We ran r2SCAN-L on stannite-type Cu$_{2}$GeSe$_{4}$Zn and found that its volume of the unit cell (16 atoms) is 353.6 Å³.

We ran DFT (r2SCAN) on CuNiW$_{2}$ (space group P-3) and found that its volume of the unit cell (72 atoms) is 968.4 Å³.

When BaHfSeTe$_{2}$ (space group Pnma) is calculated with r2SCAN+rVV10, the volume of the unit cell (20 atoms) is 634.0 Å³.

When Cs$_{6}$NbSe$_{8}$Ta (space group P-43m) is calculated with DFT (r2SCAN), the volume of the unit cell is 664.4 Å³ and the number of formula units Z is 1.